Computed values

According to r²SCAN shifted to the HSE06 gap, SrCuHg2F8 (space group P-1) has a refractive index at long wavelengths of 1.62, an electronic permittivity of 2.61, a refractive index at 589 nm of 1.63, a birefringence at long wavelengths of 0.038, a birefringence at 589 nm of 0.043 and a Abbe number of 47.

According to r²SCAN+rVV10 shifted to the HSE06 gap, Na2PmPuTe4 (space group P2/m) has a refractive index at long wavelengths of 2.58, an electronic permittivity of 6.66, a refractive index at 589 nm of 2.91, a birefringence at long wavelengths of 0.221, a birefringence at 589 nm of 0.475 and an onset of direct absorption at 1 per μm of 1.94 eV.

At the r²SCAN+rVV10 shifted to the HSE06 gap level, LiAgSrCl4 (space group Imma) shows a refractive index at long wavelengths of 1.73, an electronic permittivity of 3.00, a refractive index at 589 nm of 1.76, a birefringence at long wavelengths of 0.050, a birefringence at 589 nm of 0.055 and a Abbe number of 41.

According to r²SCAN+rVV10 shifted to the HSE06 gap, Hf3ZrS8 (space group R-3m) has a refractive index at long wavelengths of 2.76, an electronic permittivity of 7.60, a refractive index at 589 nm of 3.12, a birefringence at long wavelengths of 0.404, a birefringence at 589 nm of 0.593 and an onset of direct absorption at 1 per μm of 2.71 eV.

According to r²SCAN+rVV10 shifted to the HSE06 gap, BaAg2HfSe4 (space group I222) has a refractive index at long wavelengths of 2.61, an electronic permittivity of 6.83, a refractive index at 589 nm of 2.92, a birefringence at long wavelengths of 0.087, a birefringence at 589 nm of 0.117 and an onset of direct absorption at 1 per μm of 1.89 eV.

At the r²SCAN shifted to the HSE06 gap with spin–orbit coupling level, K3Ag3Bi2 (space group R-3m) shows a refractive index at long wavelengths of 3.20, an electronic permittivity of 10.2, a refractive index at 589 nm of 4.75, a birefringence at long wavelengths of 0.155, a birefringence at 589 nm of 0.750 and an onset of direct absorption at 1 per μm of 1.20 eV.

According to r²SCAN shifted to the HSE06 gap, SrPdO3 (space group R-3c) has a refractive index at long wavelengths of 3.81, an electronic permittivity of 14.5, a refractive index at 589 nm of 5.41, a birefringence at long wavelengths of 0.182, a birefringence at 589 nm of 0.366 and an onset of direct absorption at 1 per μm of 1.23 eV.

At the r²SCAN+rVV10 shifted to the HSE06 gap level, C13H13FO4 (space group P2_1) shows a refractive index at long wavelengths of 1.66, an electronic permittivity of 2.76, a refractive index at 589 nm of 1.68, a birefringence at long wavelengths of 0.049, a birefringence at 589 nm of 0.054 and a Abbe number of 41.

According to r²SCAN shifted to the HSE06 gap, gallium fluoride (GaF3) (space group Pnma) has a refractive index at long wavelengths of 1.45, an electronic permittivity of 2.09, a refractive index at 589 nm of 1.45, a birefringence at long wavelengths of 0.001, a birefringence at 589 nm of 0.001 and a Abbe number of 99. Measurements on GaF3 (R-3c) find a refractive index of 1.438 (at 589 nm).

According to r²SCAN shifted to the HSE06 gap, CuGe12Si16P3 (space group P1) has a refractive index at long wavelengths of 3.69, an electronic permittivity of 13.6, a refractive index at 589 nm of 4.42, a birefringence at long wavelengths of 0.073, a birefringence at 589 nm of 0.164 and an onset of direct absorption at 1 per μm of 1.08 eV.

At the r²SCAN shifted to the HSE06 gap level, LiCd2IO6 (space group R-3) shows a refractive index at long wavelengths of 1.94, an electronic permittivity of 3.78, a refractive index at 589 nm of 1.98, a birefringence at long wavelengths of 0.015, a birefringence at 589 nm of 0.015 and a Abbe number of 34.

At the r²SCAN shifted to the HSE06 gap level, Ba2Pb2Cu2TaO8Cl (space group P4/mmm) shows a refractive index at long wavelengths of 2.25, an electronic permittivity of 5.07, a refractive index at 589 nm of 2.41, a birefringence at long wavelengths of 0.213, a birefringence at 589 nm of 0.345 and an onset of direct absorption at 1 per μm of 2.60 eV.